Simulation summary

Calculations on Cs2As4O7 (C2) (metal: Li) with r2SCAN meta-GGA yield a lower limit of the electrochemical stability window vs. Li of 2.75 V and a Q_red (first step, Li uptake) of 30 mAh/g.